First-principles data

amorphous W56N39Pd5 by r²SCAN (remark: a learned potential made the glass) -> density 14.5 g/cm³
Ba₂PI [R-3m], temperature: 300, bands: hse06, carriers: holes, doping: 19 by AMSET without the carriers' screening of phonons (r2SCAN's bands fitted to HSE06's, with spin-orbit coupling) -> Seebeck coefficient calculated with AMSET at room temperature and a hole concentration of 10¹⁹ cm⁻³ 473 μV K⁻¹, AMSET power factor S²σ at optimal hole doping at room temperature 1.4 μW/(cm K²), doping-optimised p-type AMSET power factor along the most favourable axis at room temperature 1.7 μW/(cm K²), best-to-worst-axis S²σ ratio at room temperature from AMSET, at the hole concentration that maximises the best-axis S²σ 2.3, p-type zT_max at room temperature for an assumed κ_lat 0.04
SrLaBi [I4/mmm] by r2SCAN+rVV10 -> wavelength at the reflectance minimum 690 nm, reflectance at the local minimum of the reflection spectrum 33 %
BaWO₄ [P2₁/m] by r2SCAN + SOC -> valence-band spin splitting Δv 0.00 meV, α (VB spin splitting) 0.00 eV Å, conduction-band spin splitting Δc 0.00 meV, conduction-band spin-splitting coefficient α 0.00 eV Å
La₂Co₂In [Immm] by r²SCAN -> formation energy -0.2 eV/atom
Ta₅GaGe₂ [I4/mcm] by r²SCAN -> partial DOS of Ta 5d states at EF per eV and Ta atom 0.87, partial DOS of Ga 4s states at EF per eV and Ga atom 0.010, partial DOS of Ga 4p states at EF per eV and Ga atom 0.13, partial DOS of Ge 4s states at EF per eV and Ge atom 0.018, partial DOS of Ge 4p states at EF per eV and Ge atom 0.11
Fm-3m NbN(100) on Fdd2 TiP2S6(110) by r2SCAN+rVV10 -> shortest distance across the interface 2.53 Å, interface dipole -2.06 eV
Zr3NiGe3 [C2/m] by r²SCAN -> bare plasma frequency ωpl 2.23 eV, Fermi velocity vF (rms) 2.55 ×10⁵ m/s, electrical resistivity times electron MFP 29.1 ×10⁻¹⁶ Ω m², ħω_p,min 2.01 eV, maximum Drude plasma frequency 2.38 eV, ρ0λ along the best axis 27.1 ×10⁻¹⁶ Ω m²
Nb₈RuAl₃C₄ [Imm2], neutral C vacancy (site 2 of 2), 32-atom cell, from the pure elements by r²SCAN -> E_f 2.8 eV
BaMgAlSn₂ [I-4m2] by MS2 -> average DOS within approximately ±0.2 eV of the Fermi level 0.431 states/eV per atom
CrTiO₃(OH) [Pmc2₁] by r2SCAN+U -> formation energy -2.5 eV/atom
BaPtCd2 [Cmcm], (100) surface, ending in BaPtCd2 over BaPtCd2 by r²SCAN -> γ_surf 0.8 J/m²
Mg₄Pt₇Si₆ [Im-3m] by r²SCAN -> ⟨q_Bader⟩(Mg) 1.67 e, ⟨q_Bader⟩(Pt) -1.53 e, ⟨q_Bader⟩(Si) 0.67 e
AlAsTe [Pca21] by r²SCAN -> energy separation between the two highest valence bands 0.00 eV
Na3B6O10Br [Pnma] by r²SCAN -> E_above_hull 0.0 meV per atom, cohesive energy 5.99 eV/atom, density 2.62 g/cm³
Y₅Ag₂Bi [I4/mcm] by r²SCAN -> elastic shear modulus 22 GPa, elastic modulus 59 GPa
ScCoZn [Pnma] by r²SCAN -> Sc 3d PDOS per atom integrated over occupied states 2.0, normalized first moment of the occupied Sc 3d projected density of states about EF -1.86 eV, Co 3d PDOS per atom integrated over occupied states 8.0, normalized first moment of the occupied Co 3d projected density of states about EF -1.90 eV, Zn 3d PDOS per atom integrated over occupied states 9.9, normalized first moment of the occupied Zn 3d projected density of states about EF -7.30 eV
PtSSe [C2/m] by r2SCAN+rVV10 (remark: without LO-TO splitting) -> highest optical phonon frequency at Γ 337 cm⁻¹
Cs₂CuMnI₅Cl [Fmm2], spins 120° spiral by r²SCAN -> net magnetic moment μ 0.0 Bohr magnetons per atom
ordered Mg₁.₅Hg₁.₅Pd [P-62m] by r²SCAN -> mean imaginary part of the interband dielectric function from 800 to 2500 nm 64
Zr3P [P42/n] by GGA-PBEsol -> λe-ph 0.47, relative contribution of the three lowest phonon branches to λ 5 %, Tc 0.96 K, anisotropic superconducting transition temperature 1.0 K, Tc^McMillan 1.1 K, superconducting transition temperature from the Allen–Dynes formula 1.1 K
Rb2SiAs2 [Ibam] by r²SCAN -> formation energy -0.6 eV/atom
La₆NiRhIn₂ [P-1] by r²SCAN -> mean La Bader volume 27.9 Å³, mean Ni Bader volume 23.7 Å³, mean Rh Bader volume 28.4 Å³, mean In Bader volume 51.7 Å³
Na₂Ca₂Si₅O₁₃ [P-1] by r²SCAN -> cell volume per atom 13 A^3/atom